First-principles data

Within r²SCAN, MnTa4C2S4 (space group P2/m) is found to have a plasma frequency of 3.61 eV, a rms Fermi velocity of 5.55 ×10⁵ m/s, a resistivity times mean free path of 22.3 ×10⁻¹⁶ Ω m², a lowest plasma frequency of 1.40 eV, a highest plasma frequency of 4.43 eV and a resistivity times mean free path along best axis of 15.5 ×10⁻¹⁶ Ω m².

Pt_Pb in tetragonal PbTiO3 (substitution level 1/6) was studied in DD-PBE0, where its calculated widest gap near the Fermi level equals 3.186 eV and its calculated gap between filled and empty levels equals 3.186 eV.